{"compound": "MoNbTa", "space_group": "P3m1", "method": "AM05", "volume of the conventional unit cell (3 atoms) [Å³]": 49.97}